Computed values

## OsGaSr2O6 (space group P4/mmm)
r²SCAN results
unit-cell volume (10 atoms): 120.2 Å³

## ordered Si0.3Ge0.7 (space group Cm)
GFN1-xTB (tight binding) results
unit cell volume: 471.1 Å³
number of atoms in the cell: 20
volume per atom: 23.56 Å³